First-principles data

| Formula | Space group | Theory | Result |
|---|---|---|---|
| PtZr2Se3Te2S | Cm | rev-vdW-DF2 | cell volume V 469.1 Å³; number of atoms in the cell 18; volume per atom 26.06 Å³ |
| Al2STe2 | Imm2 | r2SCAN meta-GGA | cell volume V (10 atoms) 296.5 Å³; volume per atom 29.65 Å³ |
| Sn4Se5 | I4/m | MACE-MPA-0 (machine-learned potential) | cell volume V 501.7 Å³; number of atoms in the cell 18 |
| Mg2Zn3Se5 | R3m | r2SCAN meta-GGA | cell volume V (hexagonal axes) 723.0 Å³; number of atoms in the cell 30 |
| Pb3SnSe4 | P4/mmm | HISS | cell volume V (8 atoms) 229.0 Å³ |
| YScBr3 | C2/m | r²SCAN+rVV10 | cell volume V (Z = 4) 567.2 Å³; volume per atom 28.36 Å³ |
| GaNbO3 | Fd-3m | r2SCAN meta-GGA | cell volume V (Z = 16) 1150 Å³ |
| silicon dioxide (SiO2) | Cc | Tersoff (force field) | cell volume V 379.3 Å³; number of formula units Z 8 |
| Nb2Cu | P4/mmm | DFT (PBE) | cell volume V 54.50 Å³; number of atoms in the cell 3 |
| zincblende beryllium telluride | - | CAM-B3LYP | cell volume V (8 atoms) 179.3 Å³ |
| Sr4ZnIn | P4/mmm | r2SCAN meta-GGA | cell volume V (Z = 1) 234.3 Å³ |
| TiTa5NiPt | Pmm2 | HSE12s | cell volume V 131.5 Å³; number of formula units Z 1 |
| Al5PAs3Sb | R3m | r²SCAN+D3(BJ)-ATM | cell volume V (hexagonal axes) 700.9 Å³; number of formula units Z 3; volume per atom 23.36 Å³ |
| BaCaNb2O6 | P4/mmm | SevenNet-0 (machine-learned potential) | cell volume V 138.0 Å³; number of formula units Z 1 |
| Ba2SrWO6 | R-3 | PET-MAD-S 1.6 (machine-learned potential) | cell volume V (hexagonal axes, 30 atoms) 475.1 Å³ |
| NbSi3C4 | P-4m2 | GFN1-xTB (tight binding) | cell volume V 95.63 Å³; number of atoms in the cell 8; volume per atom 11.95 Å³ |
| cesium lead iodide dibromide (CsPbIBr2) | P4/mmm | DFT (PBE) | cell volume V 232.1 Å³; number of atoms in the cell 5 |
| K2NaNiF6 | I4/mmm | r²SCAN+U | cell volume V (20 atoms) 271.4 Å³ |
| NaAuCl2 | P4/mmm | revPBE | cell volume V (4 atoms) 94.60 Å³; volume per atom 23.65 Å³ |
| Hf4Zr8AgAu3 | I4/mmm | r2SCAN meta-GGA | cell volume V 680.4 Å³; number of atoms in the cell 32; volume per atom 21.26 Å³ |
| VZr2Se3S3 | P1 | HSE06+D3(BJ) | cell volume V (Z = 1) 190.9 Å³; volume per atom 21.21 Å³ |
| Ti2Si5C7 | R3m | DFT (PBEsol) | cell volume V (hexagonal axes) 464.4 Å³; number of atoms in the cell 42; volume per atom 11.06 Å³ |
| PbAl2SnO6 | R32 | MACE-MPA-0 (machine-learned potential) | cell volume V (hexagonal axes, Z = 3) 331.6 Å³ |
| BaFCl | P4/nmm | DFT (PBEsol) | cell volume V (6 atoms) 134.9 Å³ |
| PdAuAl2 | P-3m1 | TM | cell volume V (Z = 1) 68.67 Å³ |
| Mo3TeS2Se3 | Cm | rVV10 | cell volume V (Z = 2) 384.0 Å³ |
| TiV2Al3 | Cmmm | r2SCAN meta-GGA | cell volume V 182.2 Å³; number of atoms in the cell 12 |
| Li3Pb | Fm-3m | PET-MAD-S 1.6 (machine-learned potential) | cell volume V (16 atoms) 295.1 Å³; volume per atom 18.44 Å³ |
| GaAl2 | I4/mmm | DFT (PBEsol) | cell volume V (6 atoms) 98.79 Å³ |
| K2V(CO3)(PO4) | P21/m | r²SCAN+U | cell volume V 360.0 Å³; number of atoms in the cell 24 |
| Ba5Zn6 | P-6m2 | r2SCAN meta-GGA | cell volume V 341.4 Å³; number of atoms in the cell 11 |
| KNaGe2Cl6 | C2/c | r²SCAN+rVV10 | cell volume V 1159 Å³; number of formula units Z 4; volume per atom 28.98 Å³ |